First-principles data

| Crystal | Space group | Method | Result |
|---|---|---|---|
| Cs2PbBr6 | Fm-3m | r2SCAN+rVV10 shifted to the HSE06 gap | refractive index extrapolated to infinite wavelength 2.08; optical dielectric constant 4.34; refractive index n (λ = 589 nm) 2.17; photon energy at which the direct absorption coefficient reaches 1 μm⁻¹ 1.48 eV; calculated optical absorption onset relative to E_g 0.36 eV; photon energy at which the direct absorption coefficient reaches 10 μm⁻¹ 2.31 eV |
| Bi4Al7CrO18 | P2 | r2SCAN+U shifted to the HSE06 gap | refractive index extrapolated to infinite wavelength 1.97; optical dielectric constant 3.87; refractive index n (λ = 589 nm) 2.01; Δn (long-wavelength limit) 0.027; birefringence at a wavelength of 589 nm 0.027; reciprocal dispersive power 33 |
| BaBr4CuK | P21/m | r2SCAN+rVV10 shifted to the HSE06 gap | refractive index extrapolated to infinite wavelength 1.82; optical dielectric constant 3.31; refractive index n (λ = 589 nm) 1.86; Δn (long-wavelength limit) 0.040; birefringence at a wavelength of 589 nm 0.044; reciprocal dispersive power 31 |
| YCuSnSe3 | P21/m | r2SCAN+rVV10 shifted to the HSE06 gap | refractive index extrapolated to infinite wavelength 3.14; optical dielectric constant 9.85; refractive index n (λ = 589 nm) 3.71; Δn (long-wavelength limit) 0.245; birefringence at a wavelength of 589 nm 0.612; photon energy at which the direct absorption coefficient reaches 1 μm⁻¹ 2.15 eV |
| Zn3In2S6 | P3m1 | r2SCAN+rVV10 shifted to the HSE06 gap | refractive index extrapolated to infinite wavelength 2.63; optical dielectric constant 6.93; refractive index n (λ = 589 nm) 2.68; Δn (long-wavelength limit) 0.164; birefringence at a wavelength of 589 nm 0.086; photon energy at which the direct absorption coefficient reaches 1 μm⁻¹ 0.83 eV |
| ZnP4O11 | P21/c | r2SCAN shifted to the HSE06 gap | refractive index extrapolated to infinite wavelength 1.57; optical dielectric constant 2.47; refractive index n (λ = 589 nm) 1.58; Δn (long-wavelength limit) 0.034; birefringence at a wavelength of 589 nm 0.035; reciprocal dispersive power 80 |
| BrI2Na3 | I4/mmm | r2SCAN+rVV10 shifted to the HSE06 gap | refractive index extrapolated to infinite wavelength 1.80; optical dielectric constant 3.24; refractive index n (λ = 589 nm) 1.84; Δn (long-wavelength limit) 0.002; birefringence at a wavelength of 589 nm 0.002; reciprocal dispersive power 28 |
| Cl6Ga2InY | R3 | r2SCAN+rVV10 shifted to the HSE06 gap | refractive index extrapolated to infinite wavelength 2.03; optical dielectric constant 4.11; refractive index n (λ = 589 nm) 2.11; Δn (long-wavelength limit) 0.014; birefringence at a wavelength of 589 nm 0.035; reciprocal dispersive power 16 |